Calculated properties

compound  symmetry  functional  remark  result
Y2CF2  P-3m1, No. 164  HSE06 hybrid DFT  -  volume of the conventional unit cell 73.51 Å³; number of atoms in the cell 5; volume per atom 14.70 Å³
calcium aluminum silicon nitride  Cc, No. 9  r2SCAN meta-GGA  -  volume of the conventional unit cell 280.6 Å³; number of formula units Z 4
antiperovskite La3SnN  -  WC  -  volume of the conventional unit cell 129.0 Å³; number of atoms in the cell 5
BaHfSb2O8  C2/m  HSE06 hybrid DFT  -  volume of the conventional unit cell (24 atoms) 420.6 Å³; volume per atom 17.53 Å³
Ag2CuAl  Pmm2, No. 25  r2SCAN meta-GGA  -  volume of the conventional unit cell (Z = 2) 121.4 Å³
Ti6Mn3Tl2In  Cmmm, No. 65  MACE-MPA-0 (machine-learned potential)  -  volume of the conventional unit cell 396.3 Å³; number of atoms in the cell 24; volume per atom 16.51 Å³
Ni4Au  C2/m, No. 12  HSE06 hybrid DFT  doubtful: the cell isn't fully relaxed  volume of the conventional unit cell (10 atoms) 130.0 Å³
Na2HgGeSe4  I-42m, No. 121  r2SCAN meta-GGA  -  volume of the conventional unit cell (Z = 2) 394.6 Å³
YZr2N3  I4/mmm, No. 139  r2SCAN+SOC  -  volume of the conventional unit cell (12 atoms) 153.6 Å³
LaZr5N8  P21/m, No. 11  r2SCAN meta-GGA  -  volume of the conventional unit cell 355.9 Å³; number of atoms in the cell 28
HfZrSi4C6  Cm, No. 8  r2SCAN meta-GGA  -  volume of the conventional unit cell (24 atoms) 289.8 Å³
carbon diselenide  Pbcn, No. 60  r2SCAN+D3(BJ)  -  volume of the conventional unit cell 356.4 Å³; number of formula units Z 4; volume per atom 29.70 Å³
YCoC2  Amm2, No. 38  PET-OMat-S (machine-learned potential)  -  volume of the conventional unit cell (Z = 2) 96.27 Å³
Sc2Al3Ge2  C2/m, No. 12  r2SCAN meta-GGA  -  volume of the conventional unit cell (14 atoms) 246.5 Å³
CaCuSi3  I4mm, No. 107  DFT (PBEsol)  -  volume of the conventional unit cell 165.8 Å³; number of formula units Z 2
TlAlAs2O6  P312, No. 149  r2SCAN+rVV10  -  volume of the conventional unit cell (20 atoms) 284.0 Å³
SnTa3(PO4)6  R3, No. 146  r2SCAN meta-GGA  -  volume of the conventional unit cell (hexagonal axes, 102 atoms) 1454 Å³
Er2CoGe2  C2/m, No. 12  DFT (PBE)  -  volume of the conventional unit cell (20 atoms) 386.8 Å³
NbRuN2  P-6, No. 174  MACE-MPA-0 (machine-learned potential)  -  volume of the conventional unit cell (Z = 3) 132.0 Å³; volume per atom 11.00 Å³
CdAsP  I212121  r2SCAN+rVV10  -  volume of the conventional unit cell (12 atoms) 280.2 Å³; volume per atom 23.35 Å³
AlInN2  P-4m2, No. 115  PBEsol+D3  -  volume of the conventional unit cell (4 atoms) 51.07 Å³
Tb5Rh4Ge10  P4/mbm  r2SCAN meta-GGA  -  volume of the conventional unit cell (Z = 2) 724.7 Å³
Rb4HfO4  P-1, No. 2  r2SCAN meta-GGA  -  volume of the conventional unit cell 410.6 Å³; number of formula units Z 2; volume per atom 22.81 Å³
Sc3MgAg2  P4/mmm, No. 123  AM05  -  volume of the conventional unit cell 122.1 Å³; number of formula units Z 1
Pd3In  Pm-3m  r2SCAN meta-GGA  -  volume of the conventional unit cell (4 atoms) 63.96 Å³
Cs3NaNp2Se6  C2/m, No. 12  r2SCAN+rVV10  -  volume of the conventional unit cell 789.6 Å³; number of formula units Z 2
V4Cr3Co  Pmmm, No. 47  r2SCAN meta-GGA  -  volume of the conventional unit cell 99.52 Å³; number of atoms in the cell 8
La2Ni2GaAs  Imm2, No. 44  SevenNet-0 (machine-learned potential)  -  volume of the conventional unit cell (12 atoms) 255.3 Å³
NaPbGaF6  P312, No. 149  r2SCAN meta-GGA  -  volume of the conventional unit cell 133.2 Å³; number of atoms in the cell 9; volume per atom 14.80 Å³
Pt2Al  Pnma  DFT (PBEsol)  -  volume of the conventional unit cell 173.3 Å³; number of formula units Z 4; volume per atom 14.44 Å³
MgCuSTe  P4/mmm, No. 123  HSE12s  -  volume of the conventional unit cell (Z = 1) 79.82 Å³
NbCu2CoAl2  Pmma, No. 51  PET-MAD-S 1.6 (machine-learned potential)  -  volume of the conventional unit cell (12 atoms) 156.8 Å³